DFT results

PET-OMAD-S (machine-learned potential) predicts that scandium indium aluminum nitride (ScInAlN3) (P3m1, No. 156) has a cell volume V of 63.95 Å³, a number of formula units Z of 1 and a volume per atom of 10.66 Å³.

r²SCAN+rVV10 gives lithium scandium indium bromide (LiScIn2Br6) (Fm-3m, No. 225) a cell volume of 1157 Å³ and a number of formula units Z of 4.